First-principles data

[r2SCAN, harmonic] intermetallic ScV2Al4 (I4/mmm): ratio of the lowest phonon gap's upper edge to its lower (1 if there is no gap) by r2SCAN = 1.03, zero-point energy by r2SCAN = 47.3 meV per atom, vibrational entropy at 298 K by r2SCAN = 161.0 J/(mol K)
[r2SCAN+rVV10, harmonic] intermetallic BaPd2Zn2 (I4/mmm): ratio of the lowest phonon gap's upper edge to its lower (1 if there is no gap) by r2SCAN = 1, zero-point energy by r2SCAN = 21.0 meV per atom, vibrational entropy at 298 K by r2SCAN = 215.5 J/(mol K)
[r2SCAN, harmonic] K2AsH (Cmcm): ratio of the lowest phonon gap's upper edge to its lower (1 if there is no gap) by r2SCAN = 2.35, zero-point energy by r2SCAN = 56.1 meV per atom, vibrational entropy at 298 K by r2SCAN = 148.0 J/(mol K)
[r2SCAN, harmonic] InO (indium oxide) (I4/mmm): ratio of the lowest phonon gap's upper edge to its lower (1 if there is no gap) by r2SCAN = 1.14, zero-point energy by r2SCAN = 52.2 meV per atom, vibrational entropy at 298 K by r2SCAN = 50.0 J/(mol K)
[r2SCAN, harmonic] Rb2Sn3O7 (rubidium tin oxide) (Pnma), element: Rb: ratio of the lowest phonon gap's upper edge to its lower (1 if there is no gap) by r2SCAN = 1.06, zero-point energy by r2SCAN = 59.6 meV per atom, vibrational entropy at 298 K by r2SCAN = 268 J/(mol K), mean frequency of Rb's vibrations by r2SCAN = 106 cm⁻¹, mean force constant of Rb by r2SCAN = 65 N/m, root-mean-square displacement of Rb along one axis at 0 K by r2SCAN = 0.0459 Å
[r2SCAN, harmonic] Hf3Si (Pm-3n): ratio of the lowest phonon gap's upper edge to its lower (1 if there is no gap) by r2SCAN = 1, zero-point energy by r2SCAN = 23.8 meV per atom, vibrational entropy at 298 K by r2SCAN = 162.0 J/(mol K)
[r2SCAN, harmonic] MnTh2N3 (manganese thorium nitride) (Immm): ratio of the lowest phonon gap's upper edge to its lower (1 if there is no gap) by r2SCAN = 1.12, zero-point energy by r2SCAN = 54.2 meV per atom, vibrational entropy at 298 K by r2SCAN = 142.2 J/(mol K)
[r2SCAN, harmonic] intermetallic La3RuSn2 (Pnma): ratio of the lowest phonon gap's upper edge to its lower (1 if there is no gap) by r2SCAN = 1, zero-point energy by r2SCAN = 18.0 meV per atom, vibrational entropy at 298 K by r2SCAN = 278.4 J/(mol K)
[r2SCAN, harmonic] Y2Hf2O7 pyrochlore: ratio of the lowest phonon gap's upper edge to its lower (1 if there is no gap) by r2SCAN = 1.08, zero-point energy by r2SCAN = 60.3 meV per atom, vibrational entropy at 298 K by r2SCAN = 250 J/(mol K)
[r2SCAN, harmonic] wurtzite BAs (P6_3mc): ratio of the lowest phonon gap's upper edge to its lower (1 if there is no gap) by r2SCAN = 1.93, zero-point energy by r2SCAN = 81.7 meV per atom, vibrational entropy at 298 K by r2SCAN = 30.8 J/(mol K); vs measured: BAs (F-43m): standard entropy = 31.5 J/(mol K) (298 K)
[r2SCAN+rVV10, harmonic] Ag2InAlSe4 (I-4): ratio of the lowest phonon gap's upper edge to its lower (1 if there is no gap) by r2SCAN = 1.13, zero-point energy by r2SCAN = 27.4 meV per atom, vibrational entropy at 298 K by r2SCAN = 328.8 J/(mol K)
[harmonic phonons (r2SCAN+rVV10, with PBEsol+U's Born charges)] Cs2MnTe2 (cesium manganese telluride) (Ibam): ratio of the lowest phonon gap's upper edge to its lower (1 if there is no gap) by r2SCAN = 1.27, zero-point energy by r2SCAN = 15.8 meV per atom, vibrational entropy at 298 K by r2SCAN = 259.5 J/(mol K), harmonic heat capacity at 298 K by r2SCAN = 122.5 J/(mol K)
[r2SCAN, harmonic] ZrTa2B4 (zirconium tantalum boride) (Immm): ratio of the lowest phonon gap's upper edge to its lower (1 if there is no gap) by r2SCAN = 1.5, zero-point energy by r2SCAN = 78.4 meV per atom, vibrational entropy at 298 K by r2SCAN = 109.9 J/(mol K)
[r2SCAN, harmonic] cubic ZrV2O7 (Pa-3): ratio of the lowest phonon gap's upper edge to its lower (1 if there is no gap) by r2SCAN = 1.07, zero-point energy by r2SCAN = 72.2 meV per atom, vibrational entropy at 298 K by r2SCAN = 218 J/(mol K)
[r2SCAN, harmonic] full-Heusler Co2FeGe: ratio of the lowest phonon gap's upper edge to its lower (1 if there is no gap) by r2SCAN = 1, zero-point energy by r2SCAN = 39.2 meV per atom, vibrational entropy at 298 K by r2SCAN = 106.4 J/(mol K)
[r2SCAN, harmonic] Mg2SeS (Pna21): ratio of the lowest phonon gap's upper edge to its lower (1 if there is no gap) by r2SCAN = 1.15, zero-point energy by r2SCAN = 40.7 meV per atom, vibrational entropy at 298 K by r2SCAN = 114.8 J/(mol K)